DFT results

| Compound | Space group | System | Functional | Specific surface energy [J/m^2] |
|---|---|---|---|---|
| tetragonal RuIr2NiAl4 | P4mm, No. 99 | (110) slab, 10.5 Å film | MACE-MPA-0 (machine-learned potential) | 2.0 |
| monoclinic Mg2CdSe3 | Cc, No. 9 | (101) slab | DFT-r2SCAN | 0.5 |
| monoclinic ScNb4C4 | C2/m, No. 12 | (101) slab | DFT-r2SCAN | 2.0 |
| tetragonal In2IrO6 | P4_2/mnm, No. 136 | (110) slab, O termination above 2 O | DFT-r2SCAN | 0.8 |